Calculated properties

Q: What does r²SCAN+U give for triclinic MgCr2P2O8 [P-1]?
A: The unit-cell volume is 601.6 Å³, the number of atoms in the cell is 52 and the volume per atom is 11.57 Å³.

Task: estimate the DFT-PBE result for orthorhombic Au2Ag2TeSe [Amm2].
Answer: unit-cell volume 315.0 Å³, number of atoms in the cell 12 and volume per atom 26.25 Å³

Task: estimate the GFN1-xTB (tight binding) result for rhombohedral Si3C [R3m] (remark: doubtful: it relaxed to a cell whose proportions differ from the given one's by over 8%).
Answer: unit-cell volume (hexagonal axes) 195.2 Å³ and number of atoms in the cell 12

Q: What does DFT-PBE give for orthorhombic IrTiO4 [Cmmm]?
A: The unit-cell volume (12 atoms) is 130.9 Å³.

Q: What does DFT-r2SCAN give for tetragonal Pt4Ca2Ge3Sb [P-4m2]?
A: The unit-cell volume (10 atoms) is 197.7 Å³ and the volume per atom is 19.77 Å³.

Task: estimate the RPBE result for monoclinic AsSeI [P21/c] (remark: it relaxed far from the starting structure).
Answer: unit-cell volume (12 atoms) 681.1 Å³ and volume per atom 56.76 Å³

Task: estimate the PET-OMat-S (machine-learned potential) result for monoclinic VWTa2C2 [Pm].
Answer: unit-cell volume (Z = 1) 77.30 Å³

Q: What does DFT-r2SCAN give for orthorhombic ScNaSe2 [Pmmn]?
A: The unit-cell volume is 183.8 Å³ and the number of formula units Z is 2.